DFT results

Crystal  Space group  Case  Theory  Result
La4Zr3O12  P1  -  r2SCAN  powder SHG coefficient 1.00 pm/V; largest second-harmonic generation d coefficient for all-parallel polarisations 2.11 pm/V; Miller coefficient 0.025 pm/V
LaMgZnIn2  I-4m2, no. 119  -  r2SCAN  mean Bader charge on lanthanum atoms 1.43 e; mean Bader charge on magnesium atoms 1.45 e; mean Bader charge on zinc atoms -0.40 e; mean Bader charge on indium atoms -1.24 e
YRhPt4  Cmmm, no. 65  -  r2SCAN  imaginary dielectric function ε_2 (interband only) at 3 eV 12; imaginary dielectric function ε_2 (interband only) at 5 eV 7.3
Co4Ni  Immm, no. 71  +1.6% biaxial strain in the (100) plane, other dimensions held  PBEsol+DMFT  largest persistent d-electron local moment in the paramagnet 1.013 μB; largest instantaneous d-electron local moment 1.686 μB; quasiparticle mass renormalisation 2.606